LaRh3Si2 (Imma), dilute B solute on Si's site by r²SCAN -> enthalpy of solution at saturation 0.58 eV, ΔV -7.5 Å³ per solute atom
Ti2AlN MAX phase, isolated Ag impurity by r²SCAN (remark: it replaces Al) -> enthalpy of solution at saturation 0.46 eV, ΔV 2.7 Å³ per solute atom
211 MAX phase Ti2AlC, isolated Nb impurity by r²SCAN (remark: it replaces Ti) -> enthalpy of solution at saturation 0.05 eV, ΔV 0.0 Å³ per solute atom
Ti7SiN8 (Fm-3m), dilute Ba solute by r²SCAN (remark: it replaces Ti) -> enthalpy of solution at saturation 4.68 eV, ΔV 16.8 Å³ per solute atom
tetragonal WSi2 (I4/mmm), dilute Ba solute by r²SCAN (remark: it replaces Si) -> enthalpy of solution at saturation 8.30 eV, ΔV 20.8 Å³ per solute atom
Hf2 N2 Ti1 (C2/m, #12), isolated Cu impurity by r²SCAN (remark: it replaces Ti) -> enthalpy of solution at saturation 2.12 eV, ΔV -1.2 Å³ per solute atom
Cu3Au-type Ni3Pt, isolated Zn impurity by r²SCAN (remark: it replaces Ni) -> enthalpy of solution at saturation 0.29 eV, ΔV 2.4 Å³ per solute atom
V3Te4 (C2/m), dilute Mn solute by r²SCAN (remark: it replaces V) -> enthalpy of solution at saturation 0.05 eV, ΔV 3.2 Å³ per solute atom, solute magnetic moment 4.2 μB
Mn23C6 (Fm-3m), dilute V solute on Mn's site by r²SCAN -> enthalpy of solution at saturation 0.51 eV, ΔV 0.1 Å³ per solute atom, solute magnetic moment -1.1 μB
Ni3 Sn4 (C2/m, #12), isolated Rh impurity by r²SCAN (remark: it replaces Ni) -> enthalpy of solution at saturation 0.23 eV, ΔV 5.2 Å³ per solute atom
As2 La1 Ru2 (I4/mmm, #139), isolated V impurity by r²SCAN (remark: it replaces Ru) -> enthalpy of solution at saturation 1.04 eV, ΔV 0.8 Å³ per solute atom, solute magnetic moment 1.6 μB
Ni1 Pd3 Si4 (P21/m, #11), isolated P impurity by r²SCAN (remark: it replaces Si) -> enthalpy of solution at saturation 0.67 eV, ΔV -0.1 Å³ per solute atom
hexagonal Ni3In, isolated Y impurity by r²SCAN (remark: it replaces In) -> enthalpy of solution at saturation 0.95 eV, ΔV 6.1 Å³ per solute atom
Al1 Co2 Fe1 (Fm-3m, #225), isolated Ir impurity by r²SCAN (remark: it replaces Co) -> enthalpy of solution at saturation 0.43 eV, ΔV 5.9 Å³ per solute atom, solute magnetic moment 0.2 μB